Calculated properties

| Crystal | Symmetry | Method | Result |
|---|---|---|---|
| trigonal Br2GeLa2 | P-3m1 | r²SCAN+rVV10 | exfoliation energy 12.3 meV/Å^2 |
| TlOCl | R-3m | r²SCAN+rVV10 | exfoliation energy 14.6 meV/Å^2; EA of the isolated monolayer 6.76 eV |
| TlOH | P-3m1 | rev-vdW-DF2 | exfoliation energy 18.5 meV/Å^2 |
| Cr3O2Cl2 | C2/m | r²SCAN+U+rVV10 | exfoliation energy 15.9 meV/Å^2; exfoliation energy without dispersion correction 2.1 meV/Å^2 |
| alpha-SeSn | Pnma | r²SCAN+rVV10 | exfoliation energy 32.1 meV/Å^2 |
| monoclinic C2F2O6Pb3 | C2 | r²SCAN+rVV10 | exfoliation energy 30.3 meV/Å^2 |
| triclinic Cl2Mo2O5 | P-1 | r²SCAN+D4 | exfoliation energy 11.8 meV/Å^2 |
| trigonal PdO2 (palladium oxide) | P-3m1 | rev-vdW-DF2 | exfoliation energy 20.4 meV/Å^2 |
| orthorhombic HO2Sc | Cmc2_1 | r²SCAN+rVV10 | exfoliation energy 51.3 meV/Å^2 |
| rhombohedral I2Sc2Si | R-3m | r²SCAN+rVV10 | exfoliation energy 15.0 meV/Å^2 |
| monoclinic FO3PSn | Cc | r²SCAN+rVV10 | exfoliation energy 20.4 meV/Å^2 |
| monoclinic NNbS | P2_1/m | r²SCAN+rVV10 | exfoliation energy 20.8 meV/Å^2 |